{"compound": "orthorhombic HfZr2Au3Ag3Zn3", "space_group": "Imm2", "method": "r2SCAN", "volume of the conventional unit cell [Å³]": 420.7, "number of atoms in the cell": 24, "volume per atom [Å³]": 17.53}
{"compound": "orthorhombic In3AlNSb3", "space_group": "Amm2", "method": "HISS", "volume of the conventional unit cell (16 atoms) [Å³]": 438.2}
{"compound": "rhombohedral AuIn", "space_group": "R-3m", "method": "r2SCAN+rVV10", "remark": "doubtful: it relaxed to a cell whose proportions differ from the given one's by over 8%", "volume of the conventional unit cell (hexagonal axes) [Å³]": 133.1, "number of atoms in the cell": 6}
{"compound": "monoclinic ZrO2", "space_group": "P21/c", "method": "r2SCAN", "volume of the conventional unit cell [Å³]": 141.6, "number of formula units Z": 4}
{"compound": "rhombohedral BiSb", "space_group": "R3m", "method": "HSE06+D3", "volume of the conventional unit cell (hexagonal axes, Z = 3) [Å³]": 186.1}
{"compound": "rhombohedral RbBe2BO3F2", "space_group": "R32", "method": "PBE", "volume of the conventional unit cell (hexagonal axes) [Å³]": 355.8, "number of formula units Z": 3}
{"compound": "GaN", "space_group": "P-6m2", "method": "LDA", "volume of the conventional unit cell (Z = 2) [Å³]": 50.77, "volume per atom [Å³]": 12.69}
{"compound": "orthorhombic ordered Cs0.75Li0.25Pb", "space_group": "Cmcm", "method": "PBE", "volume of the conventional unit cell (32 atoms) [Å³]": 1575}
{"compound": "tetragonal Mg2CdIn", "space_group": "I4/mmm", "method": "r2SCAN", "volume of the conventional unit cell [Å³]": 175.1, "number of atoms in the cell": 8, "volume per atom [Å³]": 21.89}
{"compound": "trigonal Hf2Ru", "space_group": "P-3m1", "method": "PBEsol", "volume of the conventional unit cell [Å³]": 106.9, "number of atoms in the cell": 6}
{"compound": "orthorhombic TiW2", "space_group": "Cmmm", "method": "PBE", "volume of the conventional unit cell [Å³]": 193.2, "number of atoms in the cell": 12}
{"compound": "TbZrVO6", "space_group": "P21/c", "method": "r2SCAN", "volume of the conventional unit cell (36 atoms) [Å³]": 437.8, "volume per atom [Å³]": 12.16}
{"compound": "rhombohedral NaSr2O6I", "space_group": "R-3", "method": "PBEsol", "volume of the conventional unit cell (hexagonal axes) [Å³]": 405.2, "number of atoms in the cell": 30}
{"compound": "tetragonal Ca(SCN)2", "space_group": "P42/nmc", "method": "r2SCAN+rVV10", "volume of the conventional unit cell (14 atoms) [Å³]": 253.3, "volume per atom [Å³]": 18.09}
{"compound": "monoclinic Cd3Te2Se", "space_group": "Cm", "method": "r2SCAN0", "volume of the conventional unit cell (24 atoms) [Å³]": 782.6}
{"compound": "trigonal Cd4S3Te", "space_group": "P3m1", "method": "r2SCAN", "volume of the conventional unit cell [Å³]": 221.6, "number of formula units Z": 1, "volume per atom [Å³]": 27.70}
{"compound": "L12 Ni3Sn", "method": "r2SCAN", "volume of the conventional unit cell [Å³]": 50.16, "number of atoms in the cell": 4, "volume per atom [Å³]": 12.54}
{"compound": "orthorhombic KNa2P", "space_group": "Pmmn", "method": "r2SCAN0", "volume of the conventional unit cell [Å³]": 221.6, "number of formula units Z": 2}
{"compound": "rhombohedral Ge7S5Se2", "space_group": "R-3m", "method": "PBEsol", "volume of the conventional unit cell (hexagonal axes, 42 atoms) [Å³]": 827.6, "volume per atom [Å³]": 19.71}
{"compound": "BaGa2SeSTe2", "space_group": "Ama2", "method": "PBEsol", "volume of the conventional unit cell [Å³]": 862.2, "number of atoms in the cell": 28, "volume per atom [Å³]": 30.79}
{"compound": "half-Heusler MgCuBi", "space_group": "F-43m", "method": "r2SCAN", "volume of the conventional unit cell [Å³]": 257.3, "number of formula units Z": 4}
{"compound": "orthorhombic Rb2AuAs", "space_group": "Cmcm", "method": "r2SCAN", "volume of the conventional unit cell (Z = 4) [Å³]": 527.1}
{"compound": "CsIrS2", "space_group": "R-3m", "method": "TPSS", "volume of the conventional unit cell (hexagonal axes) [Å³]": 315.4, "number of formula units Z": 3}
{"compound": "monoclinic ordered Hf2.5Zr0.5S4", "space_group": "Pm", "method": "r2SCAN", "volume of the conventional unit cell (14 atoms) [Å³]": 273.4}